formula, space group, system, functional, remark, result
Zr6RuPd, I4/mmm, -, DFT (r2SCAN), -, volume 20.4 Å³/atom
Rb2UCl6, C2/m, -, r2SCAN+U shifted to the HSE06 gap, -, long-wavelength index of refraction 1.67; optical permittivity ε_opt 2.78; 589 nm refractive index 1.69; birefringence in the long-wavelength limit 0.005; optical birefringence at 589 nm 0.005; reciprocal dispersive power 37
PNF2, Cmc21, "Va(F) center, at the allowed chemical potentials that minimize its formation energy", r2SCAN+rVV10 with HSE06 band edges, further charges may be stable, formation energy in the +1 charge state with the Fermi level at the valence band maximum -0.21 eV; formation energy in the 0 charge state with the Fermi level at the valence band maximum 1.82 eV; formation energy in the -1 charge state with the Fermi level at the valence band maximum 5.84 eV
Rb2InBiI6, R-3, -, DFT (r2SCAN), -, wavenumber of the lowest-lying optical phonon at the Brillouin zone centre (negative if imaginary) 21.37 cm⁻¹